{"formula": "KCo2In9", "sg": "P6/mmm", "xc": "optB88-vdW", "cell volume V [Å³]": 289.3, "number of atoms in the cell": 12}
{"formula": "BaSr2Fe2N4", "sg": "Immm", "xc": "r²SCAN", "cell volume V [Å³]": 337.1, "number of formula units Z": 2}
{"formula": "Rb2NiH4", "sg": "I4/mmm", "xc": "PET-OMat-S (machine-learned potential)", "cell volume V (14 atoms) [Å³]": 281.9, "volume per atom [Å³]": 20.13}
{"formula": "ZrMo2O8", "sg": "C2/c", "xc": "r²SCAN", "cell volume V [Å³]": 575.1, "number of atoms in the cell": 44}
{"formula": "RaSrSbH", "sg": "P4/nmm", "xc": "r²SCAN+rVV10", "cell volume V (Z = 2) [Å³]": 245.8}
{"formula": "spinel Ni3O4", "xc": "r²SCAN", "cell volume V (56 atoms) [Å³]": 533.7}
{"formula": "Sr2AsI", "sg": "R-3m", "xc": "PBEsol", "cell volume V (hexagonal axes) [Å³]": 415.6, "number of formula units Z": 3, "volume per atom [Å³]": 34.64}
{"formula": "stannite Ag2CdGeSe4", "sg": "I-42m", "xc": "MS0", "cell volume V [Å³]": 422.7, "number of formula units Z": 2}
{"formula": "α-chromium(III) oxide", "xc": "rVV10", "cell volume V (hexagonal axes, Z = 6) [Å³]": 296.1}
{"formula": "Mg8Hg7RuSe8S7Cl", "sg": "Cm", "xc": "r²SCAN+rVV10", "cell volume V (64 atoms) [Å³]": 1635}
{"formula": "Sb3Se4", "sg": "R-3m", "xc": "r²SCAN+rVV10", "cell volume V (hexagonal axes, 21 atoms) [Å³]": 568.1}
{"formula": "GaAlAsP", "sg": "Pmc21", "xc": "MACE-MPA-0 (machine-learned potential)", "cell volume V [Å³]": 177.7, "number of formula units Z": 2, "volume per atom [Å³]": 22.21}